{"formula": "MnV2Te4", "sg": "C2/m", "xc": "r²SCAN+SOC", "V orbital magnetic moment (spin quantization axis along b) [μ_B]": -0.018}
{"formula": "TiFe4Ga", "sg": "F-43m", "xc": "r²SCAN+SOC", "titanium orbital moment m_orb for S ∥ a [μ_B]": -0.022, "iron orbital moment m_orb for S ∥ a [μ_B]": 0.039}
{"formula": "trigonal La3Ga2CrO9 (lanthanum gallium chromium oxide)", "sg": "P-3m1", "xc": "r²SCAN+SOC", "chromium orbital moment m_orb for S ∥ a [μ_B]": -0.023}
{"formula": "orthorhombic CrOF", "sg": "Cmcm", "xc": "r²SCAN+SOC", "chromium orbital moment m_orb for S ∥ a [μ_B]": -0.025, "Cr orbital magnetic moment (spin quantization axis along b) [μ_B]": -0.026}
{"formula": "cubic intermetallic Au2MnIn", "sg": "Fm-3m", "xc": "r²SCAN+SOC", "manganese orbital moment m_orb for S ∥ a [μ_B]": -0.012}
{"formula": "tetragonal LiGaV4O8 (lithium gallium vanadium oxide)", "sg": "I-4", "xc": "r²SCAN+SOC", "V orbital moment for magnetization along the c axis [μ_B]": -0.034}
{"formula": "tetragonal Sr2Mn2CuAs2O2", "sg": "I-4m2", "xc": "r²SCAN+SOC", "arsenic orbital moment m_orb for S ∥ a [μ_B]": 0.003}
{"formula": "K5CoPoO2", "sg": "P4/mmm", "xc": "r²SCAN+SOC", "O orbital moment for magnetization along the c axis [μ_B]": -0.001, "cobalt orbital moment m_orb for S ∥ a [μ_B]": 0.065, "oxygen orbital moment m_orb for S ∥ a [μ_B]": 0.002}
{"formula": "tetragonal intermetallic CoPd6Ag", "sg": "P4/mmm", "xc": "r²SCAN+SOC", "Co orbital moment for magnetization along the c axis [μ_B]": 0.086, "cobalt orbital moment m_orb for S ∥ a [μ_B]": 0.079}
{"formula": "orthorhombic ScCo5P2 (scandium cobalt phosphide)", "sg": "Immm", "xc": "r²SCAN+SOC", "scandium orbital moment m_orb for S ∥ a [μ_B]": -0.004, "Sc orbital moment for magnetization along the c axis [μ_B]": -0.003}
{"formula": "monoclinic intermetallic Ni2Pt2Cu3", "sg": "C2/m", "xc": "r²SCAN+SOC", "Pt orbital magnetic moment (spin quantization axis along b) [μ_B]": 0.059}
{"formula": "tetragonal intermetallic Co2Rh9Zn", "sg": "P4/mmm", "xc": "r²SCAN+SOC", "Co orbital moment for magnetization along the c axis [μ_B]": 0.077, "cobalt orbital moment m_orb for S ∥ a [μ_B]": 0.079}